crystal, space group, theory, phonon free energy at 50 K [meV per atom], phonon free energy at 100 K [meV per atom], phonon free energy at 200 K [meV per atom], phonon free energy at 298 K [meV per atom], phonon free energy at 600 K [meV per atom], phonon free energy at 1000 K [meV per atom]
MgNiF6 (magnesium nickel fluoride), R-3, r²SCAN+U, 65, 63, 55, 38, -48, -218